Computed values

- NbV2Pt [P42/mmc]: r²SCAN per-atom electron population of the occupied Nb(4d) states 4.4, centre of gravity of the occupied Nb 4d states with respect to the Fermi energy -2.58 eV, per-atom electron population of the occupied V(3d) states 3.9, centre of gravity of the occupied V 3d states with respect to the Fermi energy -1.57 eV, per-atom electron population of the occupied Pt(5d) states 8.8, centre of gravity of the occupied Pt 5d states with respect to the Fermi energy -4.47 eV
- triclinic La2B4O9 [P-1]: r²SCAN per-atom electron population of the occupied La(5d) states 1.1, lanthanum 5d band centre (filled states only, valence band top at zero) -2.59 eV, per-atom electron population of the occupied La(4f) states 0.2, lanthanum 4f band centre (filled states only, valence band top at zero) -1.63 eV, per-atom electron population of the occupied B(2p) states 1.0, boron 2p band centre (filled states only, valence band top at zero) -5.14 eV
- layered double perovskite Cs4CuSb2Cl12: r2SCAN+U+rVV10 per-atom electron population of the occupied Cs(5p) states 6.0, cesium 5p band centre (filled states only, valence band top at zero) -7.25 eV, per-atom electron population of the occupied Cu(3d) states 9.5, copper 3d band centre (filled states only, valence band top at zero) -3.28 eV, per-atom electron population of the occupied Sb(5s) states 1.9, antimony 5s band centre (filled states only, valence band top at zero) -7.69 eV
- orthorhombic LaInS3 [Pnma]: r²SCAN per-atom electron population of the occupied S(3p) states 4.7, sulfur 3p band centre (filled states only, valence band top at zero) -2.38 eV
- orthorhombic EuNiIn4 [Cmcm]: r²SCAN per-atom electron population of the occupied In(5s) states 1.1, centre of gravity of the occupied In 5s states with respect to the Fermi energy -5.59 eV, per-atom electron population of the occupied In(5p) states 2.0, centre of gravity of the occupied In 5p states with respect to the Fermi energy -3.07 eV
- rhombohedral CsAg2YBr6 [R3]: r2SCAN+rVV10 per-atom electron population of the occupied Cs(5p) states 6.0, cesium 5p band centre (filled states only, valence band top at zero) -7.55 eV, per-atom electron population of the occupied Ag(4d) states 9.9, silver 4d band centre (filled states only, valence band top at zero) -2.38 eV, per-atom electron population of the occupied Y(4d) states 1.6, per-atom electron population of the occupied Br(4p) states 5.5
- tetragonal Ca2Sc2Sb2P [I4/mmm]: r2SCAN+rVV10 per-atom electron population of the occupied Sc(3d) states 1.9, centre of gravity of the occupied Sc 3d states with respect to the Fermi energy -2.93 eV, per-atom electron population of the occupied Sb(5s) states 1.7, centre of gravity of the occupied Sb 5s states with respect to the Fermi energy -9.81 eV, per-atom electron population of the occupied Sb(5p) states 4.5, centre of gravity of the occupied Sb 5p states with respect to the Fermi energy -2.93 eV
- monoclinic Cu2Cd3Cl8 [C2/m]: r2SCAN+rVV10 per-atom electron population of the occupied Cu(3d) states 9.8, copper 3d band centre (filled states only, valence band top at zero) -0.62 eV, per-atom electron population of the occupied Cd(4d) states 10, cadmium 4d band centre (filled states only, valence band top at zero) -8.53 eV, per-atom electron population of the occupied Cl(3p) states 5.6, chlorine 3p band centre (filled states only, valence band top at zero) -3.80 eV
- tetragonal ScPt5Ge [P4/mmm]: r²SCAN per-atom electron population of the occupied Sc(3d) states 1.8, centre of gravity of the occupied Sc 3d states with respect to the Fermi energy -2.99 eV, per-atom electron population of the occupied Pt(5d) states 9.0, centre of gravity of the occupied Pt 5d states with respect to the Fermi energy -3.25 eV, per-atom electron population of the occupied Ge(4s) states 1.4, centre of gravity of the occupied Ge 4s states with respect to the Fermi energy -9.85 eV
- tetragonal La5AgGa2 [I4/mcm]: r²SCAN per-atom electron population of the occupied La(5d) states 2.2, centre of gravity of the occupied La 5d states with respect to the Fermi energy -1.22 eV, per-atom electron population of the occupied La(4f) states 0.1, centre of gravity of the occupied La 4f states with respect to the Fermi energy -0.89 eV, per-atom electron population of the occupied Ag(4d) states 9.7, centre of gravity of the occupied Ag 4d states with respect to the Fermi energy -4.96 eV
- monoclinic NH4ZrF5·H2O [P21/c]: r2SCAN+rVV10 per-atom electron population of the occupied N(2p) states 4.2, nitrogen 2p band centre (filled states only, valence band top at zero) -5.57 eV, per-atom electron population of the occupied H(1s) states 0.4, hydrogen 1s band centre (filled states only, valence band top at zero) -5.65 eV, per-atom electron population of the occupied Zr(4d) states 1.5, zirconium 4d band centre (filled states only, valence band top at zero) -3.08 eV
- monoclinic Ca3Cu7Si4 [C2/m]: r²SCAN per-atom electron population of the occupied Cu(3d) states 9.7, centre of gravity of the occupied Cu 3d states with respect to the Fermi energy -3.54 eV, per-atom electron population of the occupied Si(3p) states 3.7, centre of gravity of the occupied Si 3p states with respect to the Fermi energy -3.16 eV
- K2HgF5 [C2/c]: r²SCAN per-atom electron population of the occupied K(3p) states 6.0, potassium 3p band centre (filled states only, valence band top at zero) -10.73 eV, per-atom electron population of the occupied Hg(5d) states 9.5, mercury 5d band centre (filled states only, valence band top at zero) -5.21 eV, per-atom electron population of the occupied F(2p) states 5.7, fluorine 2p band centre (filled states only, valence band top at zero) -2.44 eV
- monoclinic RbKPoSe4 [Cm]: r2SCAN+rVV10 per-atom electron population of the occupied Rb(4p) states 6.0, rubidium 4p band centre (filled states only, valence band top at zero) -10.83 eV, per-atom electron population of the occupied K(3p) states 6.0, potassium 3p band centre (filled states only, valence band top at zero) -13.89 eV, per-atom electron population of the occupied Po(6p) states 3.7, polonium 6p band centre (filled states only, valence band top at zero) -2.63 eV
- Pd3PtAg4 [Immm]: r²SCAN per-atom electron population of the occupied Pd(4d) states 9.4, centre of gravity of the occupied Pd 4d states with respect to the Fermi energy -2.21 eV, per-atom electron population of the occupied Pt(5d) states 9.1, centre of gravity of the occupied Pt 5d states with respect to the Fermi energy -2.50 eV, per-atom electron population of the occupied Ag(4d) states 9.9, centre of gravity of the occupied Ag 4d states with respect to the Fermi energy -4.44 eV
- orthorhombic Ba2Ga6O11 [Pnnm]: r²SCAN per-atom electron population of the occupied Ba(5p) states 5.9, barium 5p band centre (filled states only, valence band top at zero) -10.42 eV, per-atom electron population of the occupied Ga(4s) states 0.5, gallium 4s band centre (filled states only, valence band top at zero) -5.43 eV, per-atom electron population of the occupied Ga(4p) states 0.8, gallium 4p band centre (filled states only, valence band top at zero) -3.18 eV
- monoclinic Tl2PaCl7 [C2/c]: r2SCAN+rVV10 per-atom electron population of the occupied Cl(3p) states 5.3, chlorine 3p band centre (filled states only, valence band top at zero) -1.69 eV
- tetragonal LaAgAl6 [P4/mmm]: r²SCAN per-atom electron population of the occupied La(5d) states 2.2, centre of gravity of the occupied La 5d states with respect to the Fermi energy -2.67 eV, per-atom electron population of the occupied La(4f) states 0.2, centre of gravity of the occupied La 4f states with respect to the Fermi energy -1.35 eV, per-atom electron population of the occupied Ag(4d) states 9.7, centre of gravity of the occupied Ag 4d states with respect to the Fermi energy -6.64 eV
- rhombohedral SrNi2P [R-3m]: r²SCAN per-atom electron population of the occupied Ni(3d) states 9.0, centre of gravity of the occupied Ni 3d states with respect to the Fermi energy -2.11 eV, per-atom electron population of the occupied P(3p) states 4.2, centre of gravity of the occupied P 3p states with respect to the Fermi energy -4.73 eV
- orthorhombic Y2In5Ge [Pmmm]: r²SCAN per-atom electron population of the occupied Y(4d) states 2.3, centre of gravity of the occupied Y 4d states with respect to the Fermi energy -2.44 eV, per-atom electron population of the occupied In(5s) states 1.1, centre of gravity of the occupied In 5s states with respect to the Fermi energy -5.54 eV, per-atom electron population of the occupied In(5p) states 1.9, centre of gravity of the occupied In 5p states with respect to the Fermi energy -3.27 eV
- rhombohedral Fr2LiCr3F12 [R-3m]: r2SCAN+U per-atom electron population of the occupied Cr(3d) states 3.9, chromium 3d band centre (filled states only, valence band top at zero) -2.24 eV, per-atom electron population of the occupied F(2p) states 5.7, fluorine 2p band centre (filled states only, valence band top at zero) -3.68 eV
- orthorhombic HfNbZn [Amm2]: r²SCAN per-atom electron population of the occupied Hf(5d) states 3.3, centre of gravity of the occupied Hf 5d states with respect to the Fermi energy -1.69 eV, per-atom electron population of the occupied Nb(4d) states 4.6, centre of gravity of the occupied Nb 4d states with respect to the Fermi energy -1.50 eV, per-atom electron population of the occupied Zn(3d) states 9.9, centre of gravity of the occupied Zn 3d states with respect to the Fermi energy -7.13 eV
- triclinic Ni2RhPt8 [P-1]: r²SCAN per-atom electron population of the occupied Ni(3d) states 8.6, centre of gravity of the occupied Ni 3d states with respect to the Fermi energy -2.30 eV, per-atom electron population of the occupied Rh(4d) states 8.2, centre of gravity of the occupied Rh 4d states with respect to the Fermi energy -2.73 eV, per-atom electron population of the occupied Pt(5d) states 8.9, centre of gravity of the occupied Pt 5d states with respect to the Fermi energy -3.56 eV
- rhombohedral BaAu9In2 [R-3m]: r²SCAN per-atom electron population of the occupied Ba(5p) states 6.0, centre of gravity of the occupied Ba 5p states with respect to the Fermi energy -13.84 eV, per-atom electron population of the occupied Au(5d) states 9.7, centre of gravity of the occupied Au 5d states with respect to the Fermi energy -4.57 eV, per-atom electron population of the occupied In(5s) states 1.5, centre of gravity of the occupied In 5s states with respect to the Fermi energy -4.71 eV
- V2PdN [Pmmn]: r²SCAN per-atom electron population of the occupied V(3d) states 3.7, centre of gravity of the occupied V 3d states with respect to the Fermi energy -2.59 eV, per-atom electron population of the occupied Pd(4d) states 9.2, centre of gravity of the occupied Pd 4d states with respect to the Fermi energy -3.45 eV, per-atom electron population of the occupied N(2p) states 4.1, centre of gravity of the occupied N 2p states with respect to the Fermi energy -6.60 eV
- Ba2Pd4GaSn [P-3m1]: r²SCAN per-atom electron population of the occupied Ba(5p) states 6.0, centre of gravity of the occupied Ba 5p states with respect to the Fermi energy -13.88 eV, per-atom electron population of the occupied Pd(4d) states 9.5, centre of gravity of the occupied Pd 4d states with respect to the Fermi energy -3.00 eV, per-atom electron population of the occupied Ga(4s) states 1.4, centre of gravity of the occupied Ga 4s states with respect to the Fermi energy -6.47 eV
- orthorhombic Y4PtSe3 [Cmmm]: r²SCAN per-atom electron population of the occupied Y(4d) states 2.1, centre of gravity of the occupied Y 4d states with respect to the Fermi energy -3.16 eV, per-atom electron population of the occupied Pt(5d) states 8.9, centre of gravity of the occupied Pt 5d states with respect to the Fermi energy -3.68 eV, per-atom electron population of the occupied Se(4p) states 4.7, centre of gravity of the occupied Se 4p states with respect to the Fermi energy -4.68 eV
- monoclinic NiPdGa2 [P21]: r²SCAN per-atom electron population of the occupied Ga(4p) states 2.2, centre of gravity of the occupied Ga 4p states with respect to the Fermi energy -4.06 eV
- orthorhombic La3AuSi3 [Imm2]: r²SCAN per-atom electron population of the occupied Si(3p) states 2.9, centre of gravity of the occupied Si 3p states with respect to the Fermi energy -2.58 eV
- tetragonal La5In2Sb [I4/mcm]: r²SCAN per-atom electron population of the occupied In(5p) states 2.1, centre of gravity of the occupied In 5p states with respect to the Fermi energy -1.29 eV, per-atom electron population of the occupied Sb(5s) states 1.5, centre of gravity of the occupied Sb 5s states with respect to the Fermi energy -9.43 eV, per-atom electron population of the occupied Sb(5p) states 3.7, centre of gravity of the occupied Sb 5p states with respect to the Fermi energy -2.77 eV
- LaIrSn3 [I4mm]: r²SCAN per-atom electron population of the occupied Sn(5s) states 1.4, centre of gravity of the occupied Sn 5s states with respect to the Fermi energy -7.72 eV, per-atom electron population of the occupied Sn(5p) states 2.6, centre of gravity of the occupied Sn 5p states with respect to the Fermi energy -3.39 eV
- tetragonal Nb2FeIn [P4/mmm]: r²SCAN per-atom electron population of the occupied In(5p) states 2.3, centre of gravity of the occupied In 5p states with respect to the Fermi energy -3.15 eV